When NbNi2 [I4/mmm, No. 139] is calculated with r²SCAN, the cell volume (Z = 2) is 77.94 Å³.